DFT results

1. SrIr₄SnP₂ (No. 123): r²SCAN colour parameter L* 72, a* value 0.00, CIELAB b* -1, chroma C* 2
2. MgRh₆Sb₄ (No. 187): r²SCAN colour parameter L* 75, a* value -2, CIELAB b* 0.00, chroma C* 2
3. Ir₄Zn₂SnGe (No. 123): r²SCAN colour parameter L* 74, a* value 2, CIELAB b* 4, chroma C* 4
4. LaYAuZn (No. 216): r²SCAN colour parameter L* 76, a* value 5, CIELAB b* -4, chroma C* 6
5. CuAgZnGa (No. 216): r²SCAN colour parameter L* 87, a* value 0.00, CIELAB b* 0.00, chroma C* 0.00
6. ScCo₂CP (No. 63): r²SCAN colour parameter L* 77, a* value 0.00, CIELAB b* 5, chroma C* 5
7. ZrNb₂Rh₅ (No. 55): r²SCAN colour parameter L* 80, a* value 2, CIELAB b* -2, chroma C* 3
8. Ca3In2Sn3 (Cmcm): r²SCAN colour parameter L* 82, a* value -3, CIELAB b* 1, chroma C* 3
9. NiRuGaAl (No. 47): r²SCAN colour parameter L* 77, a* value 0.00, CIELAB b* 7, chroma C* 8
10. ZrNiZnAl (No. 216): r²SCAN colour parameter L* 71, a* value 7, CIELAB b* -6, chroma C* 10
11. V4InGeN2 (P-6m2): r²SCAN colour parameter L* 75, a* value 0.00, CIELAB b* 2, chroma C* 2
12. CaPt₃B (No. 187): r²SCAN colour parameter L* 83, a* value -1, CIELAB b* 0.00, chroma C* 1